Compound & Symmetry & Theory & Result \\
\hline
Hg8 Te12 Ti1 Zn3 & P1, No. 1 & r²SCAN+rVV10 & calculated density 7.14 g/cm³; energy above the convex hull of competing phases 59 meV/atom; energy of cohesion 2.19 eV atom⁻¹ \\
Si5 Ti2 & P-4m2, No. 115 & DFT (r2SCAN) & calculated density 3.74 g/cm³; energy above the convex hull of competing phases 175 meV/atom; energy of cohesion 4.97 eV atom⁻¹; Fermi-level density of states 0.22 per eV per atom \\